Computed values

* rhombohedral Yb2MgRuO6 in R-3: DFT (r2SCAN) hole mass (in the ab plane) 43 m_e, hole mass (along c) 29 m_e
* tetragonal Fe4AuAl5 in P4/mmm: DFT (r2SCAN) resistivity times mean free path along worst axis 42.1 ×10⁻¹⁶ Ω m²
* BaMgAu2Ga in I-4m2: DFT-PBEsol resistivity at 300 K 25.4 μΩ cm
* In0.375Al0.625N/In0.375Ga0.625N, pseudomorphic on In0.375Ga0.625N(0001): HSE06+SOC calculated first layer's gap 2.794 eV, calculated second layer's gap 1.870 eV